Computed values

formula; symmetry; theory; result
orthorhombic KAuNpTe3; Cmcm; r2SCAN+rVV10; largest spin moment within a sphere 3.36 μB
tetragonal ScZrMoO6; P4_2nm; r2SCAN+U; "largest spin moment within a sphere 0.55 μB; best other order less best altermagnet -2.3 meV per magnetic atom"
rhombohedral Tl3Y3NpSe8; R-3m; r2SCAN+rVV10; largest spin moment within a sphere 3.07 μB
Zr2CrSi2; P4/mbm; DFT-r2SCAN; "largest spin moment within a sphere 2.83 μB; best other order less best altermagnet -71 meV per magnetic atom"
tetragonal Sc2MnZnC; P4/mmm; DFT-r2SCAN; largest spin moment within a sphere 2.91 μB
orthorhombic TiCu6Zn6; Immm; DFT-r2SCAN; largest spin moment within a sphere 1.13 μB
monoclinic Zr5Ti2In5; C2/m; DFT-r2SCAN; largest spin moment within a sphere 0.94 μB
orthorhombic EuHgGeSe4; Ama2; r2SCAN+rVV10; "largest spin moment within a sphere 6.83 μB; best other order less best altermagnet -0.4 meV per magnetic atom"
FeCo6Ga5; Cmmm; DFT-r2SCAN; largest spin moment within a sphere 3.06 μB
triclinic Cu3(P2O7)2; P-1; DFT-r2SCAN; largest spin moment within a sphere 1.02 μB
tetragonal FePd3Al4; P4/mmm; DFT-r2SCAN; largest spin moment within a sphere 1.50 μB
orthorhombic copper germanate; -; r2SCAN+U+rVV10; "largest spin moment within a sphere 0.73 μB; best other order less best altermagnet -12 meV per magnetic atom"
Rb2Sc2NpTe6; C2/m; r2SCAN+rVV10; largest spin moment within a sphere 3.28 μB
FeAl3; Cmcm; DFT-r2SCAN; largest spin moment within a sphere 1.34 μB
trigonal LuFePoO6; P-31c; r2SCAN+U; largest spin moment within a sphere 4.02 μB
BaFe4As12; Im-3; DFT-r2SCAN; largest spin moment within a sphere 1.36 μB
monoclinic OsBr6Cl2; P2_1/c; r2SCAN+rVV10; "largest spin moment within a sphere 1.05 μB; best other order less best altermagnet -11 meV per magnetic atom"
PuAl3; R-3m; DFT-r2SCAN; largest spin moment within a sphere 4.99 μB
monoclinic MnPd8Al2; C2/m; DFT-r2SCAN; largest spin moment within a sphere 4.15 μB
pseudolyonsite (copper(II) orthovanadate); -; DFT-r2SCAN; "largest spin moment within a sphere 0.65 μB; mean spin splitting in the top 1 eV of filled states 0.023 eV; mean spin splitting in the bottom 1 eV of empty states 0.019 eV; best other order less best altermagnet 0.1 meV per magnetic atom"
tetragonal ZrFeRhSi2; I-4m2; DFT-r2SCAN; largest spin moment within a sphere 1.90 μB
monoclinic Ca2MnRh2; C2/c; DFT-r2SCAN; largest spin moment within a sphere 3.80 μB
rhombohedral Na3Ce3SnS8; R-3m; r2SCAN+rVV10; largest spin moment within a sphere 0.88 μB
tetragonal RbFeF4 (rubidium tetrafluoroferrate(III)); P4/mbm; r2SCAN+U; "largest spin moment within a sphere 4.03 μB; best other order less best altermagnet -1.0 meV per magnetic atom"